Y₃AsTe₂ (space group Immm) by r²SCAN+rVV10 => average volume per atom 27.5 Å³/atom
Pb₂ZrTiO₆ (space group P4mm), Al_Ti defect by r²SCAN with HSE06 band edges (remark: further charges may be stable) => ZPL energy for electron capture by the 0 charge state 3.05 eV, lattice relaxation energy for electron capture by the 0 charge state 1.14 eV, average phonon energy for electron capture in charge state 0 40 meV, lower bound on the Huang–Rhys factor S for electron capture in charge state 0 28.9, classical barrier for nonradiative electron capture in the 0 charge state 0.79 eV, PL peak position for radiative electron capture by the 0 charge state 1.90 eV
GaVSe₄ (space group P-1) by PET-OMat-S (machine-learned potential) => incompressibility 49 GPa
Zn₂SeS (space group R3m), F_Se defect by r²SCAN with HSE06 band edges => (+/−) thermodynamic transition level above the valence band edge 2.06 eV, (+/−) thermodynamic transition level below the conduction band edge 0.55 eV
TiV₄W₅ (space group P4/mmm) by r²SCAN => Ti 3d PDOS at EF (states/eV/Ti atom) 1.04, V 3d PDOS at EF (states/eV/V atom) 0.93, W 5d PDOS at EF (states/eV/W atom) 0.77
C₁₃H₁₈ClNO₂ (space group P-1) by r²SCAN+rVV10 => hull distance 156 meV atom⁻¹, cohesive energy 4.64 eV/atom, density 1.41 g cm⁻³
CaMgTi₂O₆ (space group R3) by r²SCAN => powder d_eff 1.50 pm/V, max. d_SHG (all polarizations parallel) 2.79 pm/V, Miller's delta 0.038 pm/V
FeAlF₆ (space group P-31c) by r²SCAN+U => hull distance 30 meV atom⁻¹, density 3.71 g cm⁻³
NpCr₂Ge₂ (space group Immm) by r²SCAN => density 8.79 g cm⁻³
Au₃Cu₅ (space group Cmmm), at 12 GPa by HSE => lowest Γ-point phonon frequency excluding acoustic modes (imaginary reported as negative) 72.16 cm-1
Cu₂MoO₆ (space group C2/c) by r²SCAN => total magnetic moment per atom 0.00 μB per atom
InGeF₃ (space group P2₁/m) by r²SCAN+rVV10 => mean atoms-in-molecules (AIM) charge on In 0.94 e, mean atoms-in-molecules (AIM) charge on Ge 1.43 e, mean atoms-in-molecules (AIM) charge on F -0.79 e
CuIr₇ (space group Fm-3m), -3% isotropic strain within the (001) plane by GGA-PBEsol (remark: doubtful: the average over energy may be far from the value at the Fermi level itself, and can even change the other way) => DOS near EF (about ±0.2 eV) 1.204 states/eV per atom
MgRhSi (space group P4/nmm) by r²SCAN => L* 76, CIELAB a* 2, b* 2, CIELAB chroma C* 3
Th2S3-type Ti₂O₃ (space group Pnma) by r²SCAN+U => √⟨u_a²⟩ of Ti at 298 K 0.055 angstrom, root-mean-square displacement of titanium atoms along b at 298 K 0.053 angstrom, Ti c-axis RMS displacement at 298 K 0.057 angstrom, √⟨u_a²⟩ of O at 298 K 0.060 angstrom, root-mean-square displacement of oxygen atoms along b at 298 K 0.063 angstrom, O c-axis RMS displacement at 298 K 0.062 angstrom
C24H26N4O14 (space group P-1) by r²SCAN+rVV10 => E_form -0.40 eV/atom
NaTlRuF₆ (space group F-43m) by r²SCAN => density 5.232 g cm⁻³, mean nearest-neighbour distance 2.149 angstrom, a 8.251 angstrom, average of the 12 shortest interatomic distances from the Na site 2.920 angstrom
Zr₆CrAs₂ (space group P-62m) by r²SCAN => d ln M/d ln V 2.34, bulk modulus B 110 GPa
Zn₇P₁₀ (space group Fdd2), V_Zn defect, 16b position, fractional coordinates 0.11, 0.29, 0.67, optimal growth conditions for forming the defect by r²SCAN with HSE06 band edges (remark: further charges may be stable) => defect formation energy at the valence band maximum (q = -1) 2.67 eV, defect formation energy at the valence band maximum (q = -2) 3.57 eV
In₃Al₂As₅ (space group R3m), at 2 GPa by GGA-PBEsol => lowest Γ-point phonon frequency excluding acoustic modes (imaginary reported as negative) 31.62 cm-1
Sr2ZnMoO6 (space group I4/m) by r²SCAN => E_form -2.59 eV/atom
Na₇In₂IO₁₀ (space group C2/m) by r²SCAN => calculated band gap 2.13 eV
Mg5HgSe4Te2 (space group P3m1) by GGA-PBEsol => lowest Γ-point phonon frequency excluding acoustic modes (imaginary reported as negative) 18.98 cm-1
LaNiO6At (space group P312), neutral H interstitial, 27-atom cell by HSE (remark: doubtful: differences from other cells or methods may come from unequal k-meshes, smearings or other settings) => largest local spin magnetic moment μ_spin 0.322 Bohr magnetons
Ni3Bi2S2 (space group C2/m) by G0W0@r²SCAN => G0W0 electron lifetime at 2 eV 5.5 fs, λ_IMFP of electrons at an energy of 2 eV (G0W0) 1.8 nm, λ_IMFP of electrons at an energy of 5 eV (G0W0) 2.0 nm, G0W0 hole lifetime at 2 eV 7.0 fs, inelastic scattering length of holes at 2 eV in the G0W0 approximation 0.49 nm
Cd₅ZnS₅Se (space group Cm) by DFT-LDA (remark: doubtful: it includes the strain energy of another functional's geometry) => E_form -0.67 eV/atom
CsAlGeO₄ (space group Imm2) by r²SCAN => a-axis hole effective mass 6.7 m0, c-axis hole effective mass 10 m0
amorphous Si54H46 at 1.704 g/cm³ by r²SCAN+rVV10 (remark: a learned potential made the glass) => harmonic vibrational heat capacity per unit mass at 500 K 1.19 J/g·K, harmonic vibrational heat capacity per unit mass at 600 K 1.26 J/g·K
AgCu₆Si (space group P-6m2) by HSE => DOS near EF (about ±0.2 eV) 0.216 states/eV per atom
Ag₄CdSi₂S₇ (space group Cc) by r²SCAN with HSE06 band edges => p-type limit of EF − EV 0.33 eV, n-type pinning energy below the conduction band minimum 1.34 eV
C₂₀H₁₂ClFO₂S (space group P-1) by r²SCAN+rVV10 => closest C–H contact distance 1.08 angstrom, closest C–F contact distance 1.35 angstrom, closest C–O contact distance 1.36 angstrom, distance between nearest carbon atoms 1.38 angstrom, closest O–S contact distance 1.49 angstrom, closest C–Cl contact distance 1.74 angstrom
Pbcn W₂C(010) on P6₃/mmc Nb₂GaC(0001) by r²SCAN+rVV10 => work of separation W_sep 5.31 J/m2, shortest film–substrate distance 2.17 angstrom, ΔΦ (W₂C relative to Nb₂GaC) -0.04 eV